| compound | space group | functional | result |
|---|---|---|---|
| tetragonal CaSc$_{2}$Rh$_{3}$ | P4/mmm, tetragonal | r2SCAN | volume of the unit cell 105.2 Å³; number of formula units Z 1; volume per atom 17.53 Å³ |
| hexagonal SnS | P6$_{3}$mc, hexagonal | vdW-DF3-opt2 | unit cell volume (Z = 4) 212.5 Å³ |
| orthorhombic Cd$_{3}$Hg$_{2}$SeTe$_{4}$ | Imm2, orthorhombic | PBEsol | volume of the conventional unit cell 661.5 Å³; number of formula units Z 2 |
| In3GaAlAs5 | Cm | PET-OMat-S+D3(BJ) (machine-learned potential) | cell volume V (20 atoms) 522.4 Å³ |
| orthorhombic perovskite LaGaO$_{3}$ | - | r²SCAN0 | unit cell volume (20 atoms) 232.0 Å³ |
| tetragonal Co$_{2}$HfSi$_{2}$ | I4/mmm, tetragonal | PBE | unit cell volume (10 atoms) 133.5 Å³; volume per atom 13.35 Å³ |
| orthorhombic Cu$_{2}$SnS$_{2}$Te | Imm2, orthorhombic | PBEsol+D3(BJ)-ATM | cell volume V (12 atoms) 255.8 Å³ |
| tetragonal ordered Mg$_{0.5}$Zn$_{0.5}$S | P$\bar{4}$m2, tetragonal | LDA | unit-cell volume 80.71 Å³; number of atoms in the cell 4 |